First-principles data

[r2SCAN] In3IrMg3Pd2 (P-62m, no. 189): single-crystal elastic constant C11 = 158 GPa, single-crystal elastic constant C12 = 94.9 GPa, single-crystal elastic constant C13 = 76.6 GPa, single-crystal elastic constant C33 = 85.3 GPa, single-crystal elastic constant C44 = 44.0 GPa
[r2SCAN] MnCoB (Pnma): single-crystal elastic constant C11 = 333 GPa, single-crystal elastic constant C12 = 163 GPa, single-crystal elastic constant C13 = 97.0 GPa, single-crystal elastic constant C22 = 281 GPa, single-crystal elastic constant C23 = 146 GPa, single-crystal elastic constant C33 = 390 GPa
[r²SCAN+U] CaMoO3 (P-1, no. 2): single-crystal elastic constant C24 = 0.9 GPa, single-crystal elastic constant C25 = -3.4 GPa, single-crystal elastic constant C26 = -15.4 GPa, single-crystal elastic constant C34 = -4.9 GPa, single-crystal elastic constant C35 = 8.4 GPa, single-crystal elastic constant C36 = 5.2 GPa
[r²SCAN+rVV10] Ag2GaInTe4 (I-42m, no. 121): single-crystal elastic constant C11 = 58.4 GPa, single-crystal elastic constant C12 = 41.9 GPa, single-crystal elastic constant C13 = 40.8 GPa, single-crystal elastic constant C33 = 61.6 GPa, single-crystal elastic constant C44 = 19.6 GPa, single-crystal elastic constant C66 = 22.4 GPa